First-principles data

CsPbPSe4 (P2_1/m, No. 11) by r2SCAN+rVV10 => electron occupation of the 4p subshell per selenium atom 4.6, DOS-weighted average of E − E_VBM over occupied Se 4p states -1.91 eV
Ce3Nd4SmN8 (R-3m, No. 166) by r²SCAN => electron occupation of the 5d subshell per samarium atom 1.5, band center ε_5d − EF of occupied Sm states -2.72 eV, electron occupation of the 2p subshell per nitrogen atom 4.0, band center ε_2p − EF of occupied N states -2.69 eV
CuNi3Sn2S8 (Imm2) by r²SCAN => electron occupation of the 3d subshell per copper atom 9.6, band center ε_3d − EF of occupied Cu states -2.19 eV, electron occupation of the 3d subshell per nickel atom 8.5, band center ε_3d − EF of occupied Ni states -2.56 eV, electron occupation of the 5s subshell per tin atom 1.2, band center ε_5s − EF of occupied Sn states -8.57 eV
Ba2Sc2Bi2S (I4/mmm, No. 139) by r2SCAN+rVV10 => electron occupation of the 6p subshell per bismuth atom 4.5, band center ε_6p − EF of occupied Bi states -2.64 eV, electron occupation of the 3p subshell per sulfur atom 4.9, band center ε_3p − EF of occupied S states -5.50 eV
Rb3Sr2NpSe6 (C2/m, No. 12) by r2SCAN+rVV10 => electron occupation of the 4p subshell per rubidium atom 6.0, DOS-weighted average of E − E_VBM over occupied Rb 4p states -10.38 eV, electron occupation of the 6d subshell per neptunium atom 2.5, electron occupation of the 5f subshell per neptunium atom 3.9, DOS-weighted average of E − E_VBM over occupied Np 5f states -0.88 eV, electron occupation of the 4p subshell per selenium atom 5.0
CH3N4NaO2 (P21/c) by r2SCAN+rVV10 => electron occupation of the 1s subshell per hydrogen atom 0.4, DOS-weighted average of E − E_VBM over occupied H 1s states -7.81 eV
TlEuMo2O8 (Pbcn, No. 60) by r²SCAN => electron occupation of the 4f subshell per europium atom 6.1, DOS-weighted average of E − E_VBM over occupied Eu 4f states -1.15 eV, electron occupation of the 4d subshell per molybdenum atom 3.4, DOS-weighted average of E − E_VBM over occupied Mo 4d states -4.09 eV, electron occupation of the 2p subshell per oxygen atom 4.7, DOS-weighted average of E − E_VBM over occupied O 2p states -2.37 eV
UCo2Zn20 (Fd-3m, No. 227) by r²SCAN => electron occupation of the 6d subshell per uranium atom 4.6, band center ε_6d − EF of occupied U states -2.37 eV, electron occupation of the 5f subshell per uranium atom 2.9, band center ε_5f − EF of occupied U states -0.52 eV, electron occupation of the 3d subshell per cobalt atom 8.3, band center ε_3d − EF of occupied Co states -1.70 eV
FeCo4 (I4/m, No. 87) by r²SCAN => electron occupation of the 3d subshell per iron atom 6.7, band center ε_3d − EF of occupied Fe states -3.38 eV, electron occupation of the 3d subshell per cobalt atom 7.7, band center ε_3d − EF of occupied Co states -3.20 eV
NbVPd2 (P4/mmm, No. 123) by r²SCAN => electron occupation of the 4d subshell per niobium atom 4.2, band center ε_4d − EF of occupied Nb states -2.28 eV, electron occupation of the 3d subshell per vanadium atom 3.8, band center ε_3d − EF of occupied V states -1.75 eV, electron occupation of the 4d subshell per palladium atom 9.2, band center ε_4d − EF of occupied Pd states -3.79 eV
Ac2ZnPtO6 (P21/c) by r²SCAN => electron occupation of the 5f subshell per actinium atom 0.4, DOS-weighted average of E − E_VBM over occupied Ac 5f states -3.05 eV, electron occupation of the 2p subshell per oxygen atom 4.9, DOS-weighted average of E − E_VBM over occupied O 2p states -2.88 eV
C17H16N2 (P-1, No. 2) by r2SCAN+rVV10 => electron occupation of the 2p subshell per carbon atom 2.8, DOS-weighted average of E − E_VBM over occupied C 2p states -4.87 eV, electron occupation of the 1s subshell per hydrogen atom 0.7, DOS-weighted average of E − E_VBM over occupied H 1s states -5.50 eV, electron occupation of the 2p subshell per nitrogen atom 3.4, DOS-weighted average of E − E_VBM over occupied N 2p states -3.52 eV
Ta2CoB2 (Immm, No. 71) by r²SCAN => electron occupation of the 5d subshell per tantalum atom 3.9, band center ε_5d − EF of occupied Ta states -3.06 eV, electron occupation of the 3d subshell per cobalt atom 7.7, band center ε_3d − EF of occupied Co states -2.33 eV, electron occupation of the 2p subshell per boron atom 2.6, band center ε_2p − EF of occupied B states -4.11 eV
Sb6O13 (Imm2, No. 44) by r²SCAN => electron occupation of the 5s subshell per antimony atom 1.0, DOS-weighted average of E − E_VBM over occupied Sb 5s states -7.29 eV, electron occupation of the 5p subshell per antimony atom 1.2, DOS-weighted average of E − E_VBM over occupied Sb 5p states -4.50 eV, electron occupation of the 2p subshell per oxygen atom 5.0, DOS-weighted average of E − E_VBM over occupied O 2p states -2.73 eV
Ti2IrPt5 (Pbam, No. 55) by r²SCAN => electron occupation of the 3d subshell per titanium atom 2.8, band center ε_3d − EF of occupied Ti states -3.25 eV, electron occupation of the 5d subshell per iridium atom 8.0, band center ε_5d − EF of occupied Ir states -3.38 eV, electron occupation of the 5d subshell per platinum atom 8.9, band center ε_5d − EF of occupied Pt states -4.08 eV
EuAl2Se4 (Cccm, No. 66) by r2SCAN+rVV10 => electron occupation of the 5d subshell per europium atom 1.2, electron occupation of the 4f subshell per europium atom 7.0, DOS-weighted average of E − E_VBM over occupied Eu 4f states -0.07 eV, electron occupation of the 3p subshell per aluminum atom 1.6, electron occupation of the 4p subshell per selenium atom 4.6, DOS-weighted average of E − E_VBM over occupied Se 4p states -4.07 eV